DFT results

At the GGA-PBEsol level, copper gallium disulfide (P3m1) shows a unit-cell volume of 74.05 Å³ and a number of formula units Z of 1.
At the r²SCAN level, Sc2Zn3Al (P63/mmc) shows a conventional cell volume of 202.0 Å³, a number of atoms in the cell of 12 and a volume per atom of 16.83 Å³.
At the r²SCAN level, Pt2CuSi (Fmmm) shows a unit-cell volume of 437.4 Å³ and a number of atoms in the cell of 32.
At the EAM (force field) level, Fe2PtPd3Ni6 (Pmm2) shows a unit cell volume (12 atoms) of 148.4 Å³ and a volume per atom of 12.37 Å³.